Computed values

Sr2GaSbO6 [I4/m]; r2SCAN; orientation-averaged linear expansion coefficient α(300 K) 9.7 ppm/°C; mean α_L (300–1000 K) 11.2 ppm/°C; α_L (full QHA, 300 K) 10.3 ppm/°C; Grüneisen parameter γ at 300 K 1.76; (∂P/∂T)_V at 300 K 4.8 MPa/K; zero-point volume expansion 0.79 % of volume
hexagonal Mo3Se8W [P-6m2, #187]; r2SCAN+rVV10; orientation-averaged linear expansion coefficient α(300 K) 7.9 ppm/°C; mean α_L (300–1000 K) 8.3 ppm/°C; α_L (full QHA, 300 K) 8.4 ppm/°C; Grüneisen parameter γ at 300 K 0.49; (∂P/∂T)_V at 300 K 0.89 MPa/K; zero-point volume expansion 0.28 % of volume
hexagonal AsMnRh [P-62m, #189]; r2SCAN; orientation-averaged linear expansion coefficient α(300 K) 13.6 ppm/°C; mean α_L (300–1000 K) 14.2 ppm/°C; α_L (full QHA, 300 K) 14.9 ppm/°C; thermal expansivity due to electrons 0.1 ppm/°C; Grüneisen parameter γ at 300 K 2.20; (∂P/∂T)_V at 300 K 5.8 MPa/K
tetragonal Cr3NSn [P-4m2, #115]; r2SCAN; orientation-averaged linear expansion coefficient α(300 K) 11.2 ppm/°C; mean α_L (300–1000 K) 12.3 ppm/°C; α_L (full QHA, 300 K) 11.8 ppm/°C; thermal expansivity due to electrons -0.1 ppm/°C; Grüneisen parameter γ at 300 K 1.40; (∂P/∂T)_V at 300 K 3.7 MPa/K
Sc3InN2 [P63/mmc]; r2SCAN; orientation-averaged linear expansion coefficient α(300 K) 8.4 ppm/°C; mean α_L (300–1000 K) 9.5 ppm/°C; α_L (full QHA, 300 K) 8.7 ppm/°C; Grüneisen parameter γ at 300 K 1.40; (∂P/∂T)_V at 300 K 3.2 MPa/K; zero-point volume expansion 0.62 % of volume